DFT results

- Y5PdSe4 (C2/m, no. 12): r2SCAN orbital-resolved DOS at EF for Y 4d (eV⁻¹ per Y atom) 0.77, orbital-resolved DOS at EF for Pd 4d (eV⁻¹ per Pd atom) 0.091, orbital-resolved DOS at EF for Se 4p (eV⁻¹ per Se atom) 0.076
- Y3Pd2In (P4/mmm, no. 123): r2SCAN orbital-resolved DOS at EF for Y 4d (eV⁻¹ per Y atom) 0.67, orbital-resolved DOS at EF for Pd 4d (eV⁻¹ per Pd atom) 0.18, orbital-resolved DOS at EF for In 5s (eV⁻¹ per In atom) 0.023, orbital-resolved DOS at EF for In 5p (eV⁻¹ per In atom) 0.34
- Ti2Rh5Ge (Pbam, no. 55): r2SCAN orbital-resolved DOS at EF for Ti 3d (eV⁻¹ per Ti atom) 0.20, orbital-resolved DOS at EF for Rh 4d (eV⁻¹ per Rh atom) 0.53, orbital-resolved DOS at EF for Ge 4s (eV⁻¹ per Ge atom) 0.017, orbital-resolved DOS at EF for Ge 4p (eV⁻¹ per Ge atom) 0.099
- Cs8Au5H (I-4, no. 82): r2SCAN orbital-resolved DOS at EF for Au 5d (eV⁻¹ per Au atom) 0.011, orbital-resolved DOS at EF for H 1s (eV⁻¹ per H atom) 0.13
- MnZnGa2 (P4/mmm, no. 123): r2SCAN orbital-resolved DOS at EF for Mn 3d (eV⁻¹ per Mn atom) 0.33, orbital-resolved DOS at EF for Zn 3d (eV⁻¹ per Zn atom) 0.008, orbital-resolved DOS at EF for Ga 4s (eV⁻¹ per Ga atom) 0.049, orbital-resolved DOS at EF for Ga 4p (eV⁻¹ per Ga atom) 0.14
- YCu4Sn (F-43m): r2SCAN orbital-resolved DOS at EF for Y 4d (eV⁻¹ per Y atom) 1.09, orbital-resolved DOS at EF for Cu 3d (eV⁻¹ per Cu atom) 0.12, orbital-resolved DOS at EF for Sn 5s (eV⁻¹ per Sn atom) 0.20, orbital-resolved DOS at EF for Sn 5p (eV⁻¹ per Sn atom) 0.28
- Sc4Sb2O (I4/mmm, no. 139): r2SCAN orbital-resolved DOS at EF for Sc 3d (eV⁻¹ per Sc atom) 0.83, orbital-resolved DOS at EF for Sb 5s (eV⁻¹ per Sb atom) 0.003, orbital-resolved DOS at EF for Sb 5p (eV⁻¹ per Sb atom) 0.049, orbital-resolved DOS at EF for O 2p (eV⁻¹ per O atom) 0.036
- Ru2InSn (P4/mmm, no. 123): r2SCAN orbital-resolved DOS at EF for Ru 4d (eV⁻¹ per Ru atom) 0.45, orbital-resolved DOS at EF for In 5s (eV⁻¹ per In atom) 0.033, orbital-resolved DOS at EF for In 5p (eV⁻¹ per In atom) 0.10, orbital-resolved DOS at EF for Sn 5s (eV⁻¹ per Sn atom) 0.037, orbital-resolved DOS at EF for Sn 5p (eV⁻¹ per Sn atom) 0.095